First-principles data

C13H14O3S (space group P-1, triclinic) / r²SCAN+rVV10 / C 2p orbital occupancy per atom: 2.8 / occupied C 2p band centre relative to the VBM: -5.06 eV / H 1s orbital occupancy per atom: 0.7 / occupied H 1s band centre relative to the VBM: -5.65 eV / O 2p orbital occupancy per atom: 4.5 / occupied O 2p band centre relative to the VBM: -5.19 eV
CsMnCrF6 (space group P312) / r²SCAN+U / closest Cr–F contact distance: 1.92 angstrom / closest Mn–F contact distance: 2.13 angstrom / closest Cs–F contact distance: 2.98 angstrom
MgHfN2 (space group R-3m), at 10 GPa / DFT (PBEsol) / frequency of the lowest Γ-point optical mode (negative values denote imaginary frequencies): 182.8 cm-1
Ni2Rh2Ir (space group R-3m, rhombohedral) / r2SCAN meta-GGA / density of states at the Fermi level with spin-orbit coupling: 1.20 per eV per atom / cohesive energy with SOC: 5.16 eV per atom
GeSi3 (space group P2/m, monoclinic) / r2SCAN meta-GGA / frequency of the lowest Γ-point optical mode (negative values denote imaginary frequencies): 89.57 cm-1 / average lattice thermal conductivity at 300 K: 64.26 W/mK / average lattice thermal conductivity of the isotopically pure crystal at 300 K: 72.56 W/mK [lab value: Si0.75Ge0.25 (alloy, amorphous): thermal conductivity 0.76 W/(m K) (298 K, cross-plane, sputtered film)]
TaPdIn (space group Cmcm, orthorhombic) / HSE06 hybrid DFT (remark: doubtful: it includes the strain energy of another functional's geometry) / ΔE_f: -0.29 eV per atom
Ni3IrB2 (space group C2/m, monoclinic) / r2SCAN meta-GGA / shear modulus G: 69.1 GPa / elastic modulus: 189 GPa / Poisson coefficient: 0.37 / calculated density: 10.7 g/cm3 / bulk modulus under hydrostatic loading: 228 GPa / elastic anisotropy index Aᵁ: 4.1
CaCd2P2 (space group P-3m1), electrons / r²SCAN + spin-orbit coupling / peak τ-scaled power factor σS²/τ at 300 K under the constraint abs(S) ≥ 100 μV K⁻¹: 10 ×10¹⁰ W/(m K² s) / peak τ-scaled power factor σS²/τ at 600 K under the constraint abs(S) ≥ 100 μV K⁻¹: 54 ×10¹⁰ W/(m K² s)